Computed values

Compound; Symmetry; Functional; Result
RbNbO3; P4mm; HSE06; total spin moment 0.00 μB/formula unit
OsRuNiBa3O9; P-3m1; r²SCAN; net moment 0.00 μB/formula unit
calcium platinum hydride (CaPtH4); I4/mcm; r²SCAN; net magnetisation 0.00 μB per formula unit
titanium gallium arsenide (Ti4GaAs); I422; r²SCAN; net moment 0.00 μB/formula unit